## α-BaZn2As2 (space group Pnma)
HSE results
magnetization M: 0.0 μB/atom

## arsenopyrite-type OsAsS
GGA-PBEsol results
magnetization M: 0.0 μB/atom

## NiRhF7 (space group P-1)
r2SCAN+U results
magnetization M: 0.0 μB/atom

## LiBaBr3 (space group Ama2)
r2SCAN+rVV10 results
magnetization M: 0.0 μB/atom

## RbTl(SO4)2 (space group R32)
r²SCAN results
magnetization M: 0.0 μB/atom

## SrZrAsH (space group P4/nmm)
GGA-PBEsol results
magnetization M: 0.0 μB/atom

## CsTlHfO3 (space group Ama2)
r²SCAN results
magnetization M: 0.0 μB/atom

## Li3MgCuSn2 (space group R3m)
r²SCAN results
magnetization M: 0.0 μB/atom

## BaSrCrF6 (space group Pmmm)
HSE results
magnetization M: 0.0 μB/atom

## AlBr3 (space group C2/m)
r²SCAN results
magnetization M: 0.0 μB/atom

## CaPdBi (space group Pnma)
r²SCAN results
magnetization M: 0.0 μB/atom

## HfCuSn (space group P63/mmc)
r²SCAN results
magnetization M: 0.0 μB/atom

## NbCoCu (space group Imma), +1.6% biaxial strain in the (001) plane, other dimensions held
LDA results
magnetization M: 0.0 μB/atom

## Sr2BiScO6 (space group Fm-3m)
r2SCANh results
magnetization M: 0.0 μB/atom

## Np3Ir4Ge4 (space group Immm)
r²SCAN results
magnetization M: 0.3 μB/atom

## LaRu3C (space group Pm-3m)
GGA-PBE results
magnetization M: 0.0 μB/atom